| Compound | Case | Theory | Zero-phonon line energy E_ZPL for capture of an electron by the defect with charge +1 [eV] | Reorganization energy for electron capture by the q = +1 defect [eV] | Average vibrational quantum for electron capture by a centre of charge +1 [meV] | Huang–Rhys factor S (lower bound, electron capture, q = +1) | Classical activation energy for non-radiative electron capture by a centre of charge +1 [eV] | Peak emission energy Eem for electron capture at charge +1 (if radiative) [eV] |
|---|---|---|---|---|---|---|---|---|
| chalcopyrite CuBSe₂ | Co_Cu | r2SCAN with HSE06 band edges | 1.82 | 0.18 | 33 | 5.5 | 3.68 | 1.64 |